Cu2HfS3 [P21/m] was studied in r²SCAN, where its elastic constant (C44) equals 31.5 GPa, its elastic constant (C55) equals 14.3 GPa, its elastic constant (C66) equals 19.3 GPa, its elastic constant (C15) equals 0.3 GPa, its elastic constant (C25) equals 3.2 GPa and its elastic constant (C35) equals -2.4 GPa.
Within r2SCAN+rVV10, P4/nmm ZrSiS(001) on Pm-3m KHgF3(100) (remark: this method failed a lab check: work of separation) is found to have a work of separation of 1.58 J/m².
Within r2SCAN + SOC, n-type carriers in rhombohedral HoNaSe2 [R-3m, no. 166] is found to have a Seebeck coefficient at 600 K (doping 1e+18 per cm³) of -619 μV/K, a Seebeck coefficient at 600 K (doping 1e+19 per cm³) of -421 μV/K, a Seebeck coefficient at 600 K (doping 1e+20 per cm³) of -229 μV/K and a Seebeck coefficient at 600 K (doping 1e+21 per cm³) of -81 μV/K.
An oxygen vacancy (VO) in monoclinic Pt3Mg2O8 [C2/m, no. 12] (4i position, fractional coordinates 0.1, 0, 0.36) was studied in r2SCAN with HSE06 band edges (remark: further charges may be stable), where its emission width at 300 K (hole capture at charge -1) equals 0.40 eV.
Within PBEsol, Y2Ir2Cu [Immm] (-4.5% uniaxial strain along [010]) is found to have a volume of 18.9 Å³ per atom.
Within r²SCAN, the (1 0 0) surface of tetragonal AlFe4CuS8 [P-4, no. 81] is found to have a work function of 6.37 eV.
AlInP2(001) (P-4m2) [zincblende (100)] covered by Co(100) (Fm-3m) was studied in r2SCAN+rVV10 (remark: this method failed a lab check: work of separation), where its work of separation equals 2.37 J/m².
Within r2SCAN+rVV10 with HSE06 band edges, an indium vacancy (VIn) in monoclinic indium monoselenide (remark: further charges may be stable) is found to have a unpaired electrons (charge +3) of 0.00, a unpaired electrons (charge +1) of 0.00, a unpaired electrons (charge 0) of 1, a unpaired electrons (charge -1) of 0.00, a unpaired electrons (charge -2) of 1 and a unpaired electrons (charge -3) of 0.00.
MoP2O7 [P21/c] was studied in r2SCAN+U, where its site moments (Mo) equals 1.12 μB.
Within r2SCAN+U+rVV10, Na3VBr6 [C2] is found to have a net magnetic moment of 0.20 μB per atom.
Carbon hopping between interstitial positions in gallium phosphide (2+ charge state) was studied in r²SCAN, where its migration barrier (in all three dimensions) equals 1.21 eV.
Within r2SCAN+rVV10 with HSE06 band edges, TiAlN2(001) (P4/mmm) [rock salt (100)] on a LiF(100) (Fm-3m) substrate, lattice match 2 (remark: this method failed a lab check: a barrier's change between two metals on one substrate) is found to have an electron barrier of 3.81 eV and a hole barrier of 8.04 eV.
Within r2SCAN with HSE06 band edges, a strontium vacancy (VSr) in Ruddlesden-Popper strontium orthostannate [I4/mmm, no. 139] is found to have a unpaired electrons (charge +1) of 1, a unpaired electrons (charge 0) of 0.00, a unpaired electrons (charge -1) of 1 and a unpaired electrons (charge -2) of 0.00.
The (0 0 1) surface of orthorhombic TiGa2O5 [Cmcm, no. 63] was studied in r²SCAN, where its surface energy equals 1.09 J/m².
monoclinic AlRb3Cl6 [P21/c, no. 14] was studied in r2SCAN+rVV10, where its field gradient Vzz (Al) equals 0.25 ×10²¹ V/m², its field gradient's asymmetry (Al) equals 0.58, its quadrupole coupling size (Al) equals 0.890 MHz and its highest NQR line (Al) equals 0.252 MHz.
Within BEEF-vdW, monoclinic Sn2Cd2SiO8 [C2/m, no. 12] (external pressure of 5 GPa) is found to have a calculated band gap of 1.24 eV.